Calculated properties

Br1 C3 S1 Sc4 Ta1 [R3m]
functional: r2SCAN
percentage area of the main crystallographic form in the equilibrium habit: 61 %
equilibrium crystal shape (ECS) elongation: 1
particle sphericity from the Wulff construction: 0.73
formation energy at a particle size of 5 nm: -1.124 eV per atom

Co3 Ni7 [C2/m]
functional: r2SCAN
remark: 71% if the elements aren't told apart
percentage area of the main crystallographic form in the equilibrium habit: 37 %